Computed values

| compound | space group | case | method | γ [mJ/(mol K²)] |
|---|---|---|---|---|
| NbVN<sub>2</sub> | Imm2 | -1.2% uniaxial strain parallel to [001] | PBEsol+DMFT | 0.888 |
| Ni<sub>5</sub>Cu | P-6m2 | (11-20) facet, film thickness 3.7 Å | PBEsol+DMFT | 166.80 |
| FeZn12 | Im-3 | - | PBEsol+DMFT | 25.78 |
| Mg<sub>3</sub>CuS<sub>3</sub>Se | Cm | at the lattice parameters of Mg<sub>3</sub>CdS<sub>3</sub>Se | PBEsol+DMFT | 13.600 |
| Ru<sub>5</sub>Ge | P-3m1 | - | PBEsol+DMFT | 22.110 |
| NbMo<sub>2</sub>Se<sub>4</sub>Te<sub>2</sub> | P-6m2 | +0.8% uniaxial strain parallel to [11-20] | PBEsol+DMFT | 21.474 |
| RhAl3 | Cmcm | - | PBEsol+DMFT | 3.520 |
| Sc<sub>3</sub>Hf<sub>3</sub>MnTe<sub>2</sub> | P-62m | - | PBEsol+DMFT | 30.483 |
| Nb<sub>3</sub>Ti<sub>2</sub>Mo | Amm2 | at the lattice parameters of Nb<sub>3</sub>W<sub>2</sub>Mo | PBEsol+DMFT | 27.906 |
| NiAuIn<sub>2</sub> | P-3m1 | (10-10) facet, film thickness 3.6 Å | PBEsol+DMFT | 6.816 |
| NbCu7 | Fm-3m | - | PBEsol+DMFT | 38.280 |
| TaCo2Al | Fm-3m | -0.5% biaxial strain in the (001) plane | PBEsol+DMFT | 19.484 |
| VNi<sub>8</sub> | I4/mmm | - | PBEsol+DMFT | 49.491 |
| TiWS<sub>2</sub>Te<sub>2</sub> | P-6m2 | -2% uniaxial strain parallel to [11-20] | PBEsol+DMFT | 5.760 |
| V<sub>10</sub>FeCo | I4/mmm | - | PBEsol+DMFT | 41.04 |
| LaNbP<sub>2</sub> | R-3m | - | PBEsol+DMFT | 4.028 |
| 1T-VTe<sub>2</sub> | P-3m1 | +0.5% uniaxial strain parallel to [0001] | PBEsol+DMFT | 15.348 |
| TaCo2Al5 | I4/mmm | - | PBEsol+DMFT | 3.272 |
| YIrFeB<sub>2</sub> | I-4m2 | - | PBEsol+DMFT | 3.500 |
| NbPt<sub>2</sub>Se<sub>3</sub>Te<sub>3</sub> | Cm | - | PBEsol+DMFT | 13.968 |
| VSn<sub>4</sub>Se<sub>10</sub> | C2/m | freestanding sheet, 1L | PBEsol+DMFT | 41.50 |
| La2OsRhSi4 | Amm2 | - | PBEsol+DMFT | 8.408 |
| Sc2Co3Al | P63/mmc | on the lattice of Sc2Co3In | PBEsol+DMFT | 43.368 |
| Nb<sub>3</sub>S | Pm-3n | - | PBEsol+DMFT | 5.004 |